At the r2SCAN+rVV10 level, amorphous Si0.59N0.41 (2.619 g/cm3) (remark: a learned potential made the glass) shows a modulus of elasticity in tension of 181.034 GPa, a bond length (mean) of 1.948 Å, a formation energy per atom (E_form) of -0.642 eV per atom and a pressure of -3.430 GPa. At the r2SCAN+rVV10 level, amorphous Si0.48B0.13N0.39 (2.763 g/cm3) (remark: a learned potential made the glass) shows a modulus of elasticity in tension of 195 GPa, a bond length (mean) of 1.875 Å, a formation energy per atom (E_form) of -0.583 eV per atom and a pressure of 3.1 GPa. At the r2SCAN+rVV10 level, amorphous Si0.85B0.15 (2.456 g/cm3) (remark: a learned potential made the glass) shows a modulus of elasticity in tension of 125.732 GPa, an average number of nearest neighbors per atom of 4.140, a bond length (mean) of 2.247 Å, a formation energy per atom (E_form) of 0.308 eV per atom and a pressure of 1.774 GPa. According to r2SCAN+rVV10, amorphous Si0.67H0.23N0.1 (2.330 g/cm3) (remark: a learned potential made the glass) has a modulus of elasticity in tension of 103.837 GPa, an average number of nearest neighbors per atom of 3.867, a bond length (mean) of 2.209 Å, a formation energy per atom (E_form) of 0.043 eV per atom and a pressure of 4.004 GPa. At the r2SCAN+rVV10 level, amorphous B55H29C8Si8 at 1.583 g/cm³ (remark: a learned potential made the glass) shows a modulus of elasticity in tension of 84.628 GPa, an average number of nearest neighbors per atom of 5.335, a bond length (mean) of 1.813 Å, a formation energy per atom (E_form) of 0.098 eV per atom and a pressure of -1.517 GPa. At the r2SCAN+rVV10 level, amorphous B67Si24N9 at 2.292 g/cm³ (remark: a learned potential made the glass) shows a modulus of elasticity in tension of 192.262 GPa, an average number of nearest neighbors per atom of 4.803, a bond length (mean) of 1.879 Å, a formation energy per atom (E_form) of 0.129 eV per atom and a pressure of -5.173 GPa. At the r2SCAN+rVV10 level, amorphous C29H44O10Si17 (2.284 g/cm3) (remark: a learned potential made the glass) shows a modulus of elasticity in tension of 127 GPa, a bond length (mean) of 1.746 Å, a formation energy per atom (E_form) of -0.423 eV per atom and a pressure of 9.8 GPa. At the r2SCAN+rVV10 level, amorphous Si0.33C0.67 (2.208 g/cm3) (remark: a learned potential made the glass) shows a modulus of elasticity in tension of 164.236 GPa, a bond length (mean) of 1.792 Å, a formation energy per atom (E_form) of 0.538 eV per atom and a pressure of -3.918 GPa.